DFT results

Within r2SCAN meta-GGA, Ba2Pt4GeAs3 (P-4m2) is found to have a reflectance at 450 nm of 36 %, a reflectance at 550 nm of 46 %, a reflectance at 633 nm of 51 % and a reflectance at 650 nm of 51 %. Within r²SCAN+rVV10, Na3Cl (P4/mmm) is found to have a reflectance at 450 nm of 73 %, a reflectance at 550 nm of 76 %, a reflectance at 633 nm of 71 % and a reflectance at 650 nm of 70 %.